Simulation summary

According to r²SCAN+rVV10, the barium indium antimonide BaIn2Sb in P4mm has an absolute value of the nuclear quadrupole coupling constant of indium of 99.6 MHz, a highest nuclear quadrupole resonance frequency of indium of 16.6 MHz, a Vzz(Sb) of 4.50 ×10²¹ V/m², an asymmetry parameter of the electric field gradient at Sb of 0.00, an absolute value of the nuclear quadrupole coupling constant of antimony of 59.1 MHz and a highest nuclear quadrupole resonance frequency of antimony of 17.7 MHz.

According to DFT-r2SCAN, strontium hexafluorozirconate (SrZrF6) in R-3m has an absolute value of the nuclear quadrupole coupling constant of zirconium of 29.9 MHz, a highest nuclear quadrupole resonance frequency of zirconium of 8.96 MHz, a Vzz(F) of -3.22 ×10²¹ V/m² and an asymmetry parameter of the electric field gradient at F of 0.55.